HSE06 predicts that Zr2BiAs (space group R-3m) has a volume of the unit cell (hexagonal axes, Z = 3) of 275.4 Å³.
rev-vdW-DF2 gives Ga2PCl (space group No. 187) a volume of the unit cell (Z = 2) of 230.6 Å³.
r2SCAN+rVV10 predicts that GeSe3 (space group P21/c) has a unit-cell volume of 441.3 Å³ and a number of atoms in the cell of 16.
PBEsol gives CrRu2MoN4 (space group P-3m1) a unit cell volume of 74.61 Å³ and a number of atoms in the cell of 8.
r2SCAN predicts that Mg2ZrIn (space group No. 123) has a cell volume V (Z = 1) of 85.68 Å³.
HSE06 predicts that PdSn6 (space group No. 123) has a cell volume of 177.7 Å³ and a number of formula units Z of 1.
r2SCAN gives CoNi2Fe3 (space group No. 12) (remark: doubtful: it relaxed to a cell whose proportions differ from the given one's by over 8%) a cell volume of 136.2 Å³ and a number of atoms in the cell of 12.
LDA+U gives BeCd4S2Te3 (space group R3m) a volume of the conventional unit cell (hexagonal axes, Z = 3) of 803.1 Å³.
r2SCAN predicts that Mg2Hg2S3Se (space group No. 35) has a cell volume V of 403.9 Å³ and a number of formula units Z of 2.
r2SCAN+rVV10 predicts that Al3SbSe4 (space group No. 12) has a volume of the conventional unit cell (32 atoms) of 871.7 Å³ and a volume per atom of 27.24 Å³.
r2SCAN predicts that rock-salt ScSb (space group No. 225) has a conventional cell volume (Z = 4) of 204.3 Å³ and a volume per atom of 25.54 Å³.
PET-OMat-S+D3(BJ) (machine-learned potential) predicts that Ga2TeS (space group No. 186) has a cell volume of 205.2 Å³, a number of formula units Z of 2 and a volume per atom of 25.65 Å³.